Calculated properties

SevenNet-l3i5 (machine-learned potential) predicts that Cr2FeNaO8 in C2/m, No. 12 has a unit cell volume of 343.6 Å³ and a number of atoms in the cell of 24. r2SCAN gives Cu2HgSe2SiTe2 in C2, No. 5 a unit cell volume of 402.9 Å³ and a number of atoms in the cell of 16. r2SCAN gives LaReSi in P4/nmm, No. 129 a unit cell volume of 133.0 Å³ and a number of atoms in the cell of 6. PBEsol predicts that TaTe4 in P4/mcc, No. 124 has a unit cell volume (Z = 2) of 284.6 Å³. r2SCAN gives Ta2CoSi2 in C2/m a unit cell volume (20 atoms) of 278.6 Å³. SOGGA11 gives In7PSb6 in I-4m2, No. 119 a unit cell volume of 962.9 Å³, a number of formula units Z of 2 and a volume per atom of 34.39 Å³. PBE predicts that cubic O3PbTi in Pm-3m, No. 221 has a unit cell volume (Z = 1) of 62.27 Å³. CHGNet 0.3.0 (machine-learned potential) predicts that rock-salt PbTe in Fm-3m has a unit cell volume of 284.2 Å³ and a number of atoms in the cell of 8. r2SCAN predicts that Co3MgNiO8 in R-3m, No. 166 has a unit cell volume (hexagonal axes) of 393.1 Å³, a number of atoms in the cell of 39 and a volume per atom of 10.08 Å³. r2SCAN+SOC gives Hf4AlSnC2 in P-6m2 a unit cell volume of 134.9 Å³, a number of atoms in the cell of 8 and a volume per atom of 16.86 Å³. LAK predicts that AsO4Sc in P2_1/c, No. 14 has a unit cell volume of 127.2 Å³, a number of formula units Z of 2 and a volume per atom of 10.60 Å³. PBEsol predicts that BGa3P2Sb2 in Cm, No. 8 has a unit cell volume (Z = 2) of 344.3 Å³ and a volume per atom of 21.52 Å³. r2SCAN+rVV10 predicts that Ba7ZnBi2O2 in I4/mmm has a unit cell volume (Z = 2) of 833.0 Å³. HSE06 predicts that Ca2SnO4 in Pbam has a unit cell volume (Z = 2) of 182.1 Å³ and a volume per atom of 13.01 Å³. r2SCAN+rVV10 predicts that Bi13In13Rh in R3, No. 146 has a unit cell volume (hexagonal axes) of 2938 Å³ and a number of formula units Z of 3. r2SCAN gives Y4Ga3Si in Cm a unit cell volume of 373.5 Å³, a number of atoms in the cell of 16 and a volume per atom of 23.34 Å³. vdW-DF3-opt2 predicts that AsCsZn in P-6m2, No. 187 has a unit cell volume of 89.75 Å³, a number of formula units Z of 1 and a volume per atom of 29.92 Å³. HSE03 predicts that Nb5Pd in Cmmm has a unit cell volume (12 atoms) of 207.1 Å³. MACE-MPA-0 (machine-learned potential) gives Zn2Sc3InO8 in R-3m a unit cell volume (hexagonal axes) of 524.7 Å³ and a number of atoms in the cell of 42. HSE06+D3(BJ) predicts that Te2Ti in Cm, No. 8 has a unit cell volume (6 atoms) of 151.5 Å³ and a volume per atom of 25.24 Å³. revPBE0 gives Zn5S4Se in R3m a unit cell volume (hexagonal axes, 30 atoms) of 627.7 Å³. PBEsol predicts that NOP in Cc, No. 9 has a unit cell volume (Z = 4) of 152.3 Å³. HSE06 gives STe2Zn3 in C222, No. 21 a unit cell volume of 279.1 Å³ and a number of atoms in the cell of 12. PET-MAD-S 1.6 (machine-learned potential) gives BiSb in Fm-3m, No. 225 a unit cell volume (Z = 4) of 255.3 Å³ and a volume per atom of 31.91 Å³.